Calculations on Ti2NiPtGa2 (P-6m2) with r2SCAN yield a net magnetic moment of 0.00 μB per formula unit.
With r2SCAN+U, we obtain for K$_{9}$Ni$_{5}$Sn$_{5}$O$_{19}$ (P1) a net magnetic moment of 0.00 μB per formula unit.
With r2SCAN+rVV10, we obtain for Ba(SH)2 (P-1) a net magnetic moment of 0.00 μB per formula unit.
With r2SCAN+U+rVV10, we obtain for CuMn$_{3}$Br$_{8}$ (C2/m) a net magnetic moment of 0.00 μB per formula unit.